- Ba₂Ir₂CoRhB₄ in C222: r²SCAN unit cell volume 341.2 Å³, number of atoms in the cell 20